r²SCAN gives Na₂ZnB₂O₅ (#15) a magnetic moment of 0.00 μB/formula unit.

r²SCAN predicts that Na₂HgSn (#63) has a magnetic moment of 0.00 μB per formula unit.

r2SCANh gives LaBiAl₂O₆ (#146) a total magnetic moment of 0.00 μB per formula unit.

r2SCAN+rVV10 predicts that K₂Cu₂TiS₄ (#21) has a net moment of 0.00 μB/formula unit.